| formula | symmetry | system | method | remark | result |
|---|---|---|---|---|---|
| ZnCa2Si | Amm2 | - | DFT (PBEsol) | without LO-TO splitting | top zone-centre optical mode 290 cm⁻¹ |
| HfRb4S4 | I-42m | - | hybrid DFT (HSE06) | - | formation energy from the elements -1.4 eV per atom |
| Zr2Mo3N5 | P-6m2 | - | DFT (PBEsol) | - | D(E) averaged from about 0.2 eV below to about 0.2 eV above EF 0.415 states/eV per atom; GH 165.9 GPa; VRH Young's modulus 423.0 GPa; stiffness matrix element C11 548.9 GPa; stiffness matrix element C12 174.8 GPa; stiffness matrix element C13 172.7 GPa |
| CdCuNaS2 | P3m1 | - | DFT (r2SCAN) | - | energy above the convex hull 12 meV per atom; cohesive energy per atom 3.19 eV per atom; mass density 4.36 g cm⁻³ |
| Zr3C2Sb | P63/mmc | - | DFT (r2SCAN) | - | interband ε2 at 0.5 eV 60; interband ε2 at 0.75 eV 41; interband ε2 at 1 eV 31; interband ε2 at 1.25 eV 25; interband ε2 at 1.5 eV 22; interband ε2 at 2 eV 16 |
| PbBa3F8 | I4/mmm | - | DFT (r2SCAN) | - | energy above the convex hull 5 meV per atom; cohesive energy per atom 5.10 eV per atom; mass density 5.57 g cm⁻³; energy of formation including the spin-orbit interaction -3.740 eV per atom |
| ordered ZnSe0.875S0.125 | F-43m | F at the S position (F_{S}) | hybrid DFT (HSE06) | - | (1+/1−) level relative to the valence band maximum 2.12 eV; (1+/1−) level's depth below the conduction band minimum 0.35 eV |
| Cr2GaBiS6 | P2_1/m | at 300 K | DFT (r2SCAN) | - | phonon thermal conductivity (κph) 6.4 W m-1 K-1; isotopically pure lattice thermal conductivity 6.5 W m-1 K-1; lattice thermal conductivity of a polycrystal with 100 nm grains 4.4 W m-1 K-1; lattice thermal diffusivity 3.6 mm²/s; isochoric heat capacity per unit volume 1.80 MJ/(m³ K); anharmonic phonon linewidth as a percentage of phonon frequency (weighted by heat capacity) 0.88 |
| ZnCu3Pt4 | I4/mmm | - | DFT (r2SCAN) | - | R at λ = 450 nm 53 %; R at λ = 550 nm 55 %; R at λ = 633 nm 64 %; R at λ = 650 nm 65 % |
| Rh3MoTi4 | P4/mmm | - | r2SCAN-L | - | formation energy from the elements -0.6 eV per atom |
| ordered RbPbAs0.5P0.5 | P3m1 | - | r2SCAN+rVV10 | - | energy above the convex hull 15 meV per atom; cohesive energy per atom 2.83 eV per atom; mass density 5.68 g cm⁻³; energy of formation including the spin-orbit interaction -0.397 eV per atom |
| CuCdPt2 | P4mm | - | r2SCAN+rVV10 | - | D(E) averaged from about 0.2 eV below to about 0.2 eV above EF 0.444 states/eV per atom; mean magnitude of the group velocity on the Fermi surface 7.368 10⁵ m/s |
| V6GaSi | Amm2 | - | DFT (r2SCAN) | - | magnetic moment 0.0 μ_B/atom |
| C3H6AgClN4 | Pnma | - | r2SCAN+rVV10 | - | mean atoms-in-molecules (AIM) charge on Ag 0.46 e; mean atoms-in-molecules (AIM) charge on C 0.48 e; mean atoms-in-molecules (AIM) charge on N -0.46 e; mean atoms-in-molecules (AIM) charge on H 0.10 e; mean atoms-in-molecules (AIM) charge on Cl -0.66 e |
| CdBeGe2P4 | I-4 | - | DFT (PBEsol) | - | polycrystalline P-wave velocity 5.915 km/s; transverse sound velocity vt of the polycrystalline aggregate 3.409 km/s; Debye temperature from elastic constants 417.9 K |
| Sb2S6O21 | P-1 | Te on Sb's site, site 2i at 0.24 0.08 0.74, in the growth that favours it most | r2SCAN+rVV10 with HSE06 band edges | - | energy of formation for net charge +1 with the electron chemical potential at the VBM -1.90 eV; energy of formation for net charge 0 with the electron chemical potential at the VBM 1.24 eV; energy of formation for net charge -1 with the electron chemical potential at the VBM 4.47 eV |